Calculated properties

* tetragonal Pt2PdCr [P4/mmm]: r²SCAN fractional change in magnetic moment per fractional change in volume 0.68, K 208 GPa